Computed values

Formula; Symmetry; System; Functional; Site-averaged isomer shift δIS (rel. to SmPd3 source) [mm/s]
Gd2I5; P21/m; 155Gd Mössbauer spectrum; r²SCAN+rVV10; 0.65